## GaSiPS in P3m1
r2SCAN and r2SCAN+rVV10 results
remark: signs depend on the cell's orientation
ions' part of the Pockels coefficient (r33): -0.56 pm/V
ions' part of the Pockels coefficient (r51): -0.22 pm/V
ions' part of the Pockels coefficient (r22): 0.04 pm/V
ions' part of the Pockels coefficient (r13): -0.09 pm/V